r2SCAN+rVV10 predicts that rock salt AgI has a net magnetic moment of 0.0 μB/atom. r2SCAN predicts that tetragonal InCu$_5$Si in #123 has a mean Bader basin volume (Cu) of 13.2 Å³, a mean Bader basin volume (In) of 16.8 Å³ and a mean Bader basin volume (Si) of 13.3 Å³. vdW-DF2 gives tetragonal YOBr in #129 (on the lattice of SbOBr) a mean electron effective mass of 0.55 m_e. r2SCAN predicts that tetragonal Pt$_9$TiSc$_2$ in #123 has a field gradient Vzz (Sc) of 0.20 ×10²¹ V/m², a field gradient's asymmetry (Sc) of 0.00, a quadrupole coupling size (Sc) of 1.04 MHz, a highest NQR line (Sc) of 0.222 MHz, a field gradient Vzz (Ti) of -0.50 ×10²¹ V/m² and a field gradient's asymmetry (Ti) of 0.00. DD-RSH-CAM with spin-orbit coupling predicts that Ga2Sb2C4N2H16S7 in C2/c has a calculated band gap of 4.4 eV. r2SCAN predicts that Ca3UN4 in I4/mmm has a density of 5.84 g/cm³, an energy above competing phases of 12 meV/atom and a cohesive energy of 5.36 eV/atom. r2SCAN gives monoclinic Al$_2$Ga$_4$Y$_3$ in #12 an elastic constant (C44) of 63.1 GPa, an elastic constant (C55) of 54.2 GPa, an elastic constant (C66) of 62.2 GPa, an elastic constant (C15) of -19.8 GPa, an elastic constant (C25) of -9.0 GPa and an elastic constant (C35) of -20.7 GPa. r2SCAN predicts that hexagonal AlSrSi in #187 has a formation energy of -0.5 eV/atom. r2SCAN+rVV10 predicts that Cu (100) with a HfN (100) overlayer has a work of separation of 2.44 J/m², a shortest distance across of 2.32 Å and a contact potential of -2.48 eV. PBEsol gives monoclinic AgCo$_6$ in #12 a net magnetic moment of 1.4 μB/atom. r2SCAN+rVV10 predicts that monoclinic MnSbSe$_2$Cl in #12 has a band centre from the valence band top (filled shells, Se 4p) of -2.99 eV, an electrons per atom (filled shells, Cl 3p) of 5.6 and a band centre from the valence band top (filled shells, Cl 3p) of -3.22 eV. r2SCAN+rVV10 predicts that monoclinic SbOBF$_4$ in #4 has a density of 3.60 g/cm³, an energy above competing phases of 69 meV/atom and a cohesive energy of 4.78 eV/atom. EV93 gives NaIn2Br3 in C2/m (C2 order with 50% unlike pairs) a mean electronic relative permittivity of 4.290 and a long-wavelength refractive index (mean over directions) of 2.071. r2SCAN gives FrLi2H3 in Cmcm an energy above hull of 31 meV/atom, a density of 3.49 g/cm³ and a formation energy with spin-orbit coupling of -0.345 eV/atom. r2SCAN gives tetragonal SnZn$_2$SiN$_4$ in #82 (at 600 K) a cubic forces at classical thermal displacements percent of harmonic of 19, a four phonon percent of heat carrying phonons scattering of 9 and a tunnelling percent of conductivity of 1. r2SCAN gives CaBiGaO5 in C2/c (remark: has imaginary modes; without LO-TO splitting) a highest zone-center phonon frequency of 735 cm-1.